MgZnMnSiO6 in Cmce, orthorhombic by r²SCAN+U → net magnetic moment 3.0 μB/formula unit
(H3O)6Sn2SbCl18·24H2O in P-1, triclinic by r²SCAN+rVV10 (remark: the magnetic order is undecided) → net magnetic moment 1.00 μB/formula unit
Mg2LaPrPt2In6 in Pmm2 by r2SCAN (remark: another spin order may be lower) → net magnetic moment 2.53 μB/formula unit
CeGdCuO4 in Cmcm, orthorhombic by PBEsol (remark: another spin order may be lower) → net magnetic moment 7.48 μB/formula unit
Mg3NiO4 in Pm-3m, cubic by PBEsol → net magnetic moment 0.00 μB/formula unit
BaIn4Sb4 in P-3m1, trigonal by PBE → net magnetic moment 0.00 μB/formula unit
RaMnO(BO3) in P-6, hexagonal by r²SCAN+U+rVV10 → net magnetic moment 0.00 μB/formula unit
CsAl(CN2)2 in P4122 by r2SCAN → net magnetic moment 0.00 μB/formula unit
Cu2AuGe in Pmmn, orthorhombic by r2SCAN → net magnetic moment 0.00 μB/formula unit
V4Ir5Ga in P4/mmm, tetragonal by r2SCAN → net magnetic moment 0.00 μB/formula unit
Co5Ir in C2/m, monoclinic by r2SCAN → net magnetic moment 10.7 μB/formula unit
Rb2BaSi2Te2O12 in R-3, rhombohedral by r²SCAN+rVV10 → net magnetic moment 0.00 μB/formula unit
BaFeTaO5 in P-1 by r²SCAN+U → net magnetic moment 0.00 μB/formula unit
Li7Si2O6(AsO4) in Pmn21, orthorhombic by r2SCAN → net magnetic moment 0.00 μB/formula unit
Na4MgN in P4/nmm, tetragonal by r2SCAN → net magnetic moment 0.00 μB/formula unit
YZrMn4Ge4 in P4/mmm, tetragonal by r2SCAN → net magnetic moment 0.00 μB/formula unit
RbLuI3 in P63/mmc, hexagonal by r²SCAN+rVV10 → net magnetic moment 0.00 μB/formula unit
BaRuGe3 in I4mm by r2SCAN → net magnetic moment 0.00 μB/formula unit
VNi12Ge3 in Im-3m, cubic by r2SCAN → net magnetic moment 0.00 μB/formula unit
InMoO3 in Cm, monoclinic by r2SCAN → net magnetic moment 0.00 μB/formula unit
manganese aluminum boride MAB phase by LDA (VWN) → net magnetic moment 0.33 μB/formula unit
chromium gallium carbide MAX phase in P63/mmc, hexagonal by PBEsol (remark: the magnetic order is undecided) → net magnetic moment 0.00 μB/formula unit
RbCd2Tl2 in I4/mmm by r2SCAN → net magnetic moment 0.00 μB/formula unit
FeIr8 in I4/mmm, tetragonal by r2SCAN → net magnetic moment 1.8 μB/formula unit
ilmenite-type potassium metaantimonate by r²SCAN+rVV10 → net magnetic moment 0.00 μB/formula unit
Ba3SnS in Pnma by HSEsol → net magnetic moment 0.00 μB/formula unit
VCo2Ga in Fm-3m by PBEsol → net magnetic moment 2.00 μB/formula unit
Cu2GaBS4 in Pna21, orthorhombic by r2SCAN → net magnetic moment 0.00 μB/formula unit
LaGaAs2 in Cmc21, orthorhombic by r2SCAN → net magnetic moment 0.00 μB/formula unit
CaFeRuO4 in P21/c, monoclinic by r²SCAN+U → net magnetic moment 0.00 μB/formula unit
YFe2SiC in Cmcm, orthorhombic by PBEsol → net magnetic moment 0.00 μB/formula unit
FeBe7GaB in R-3m by PBEsol → net magnetic moment 0.00 μB/formula unit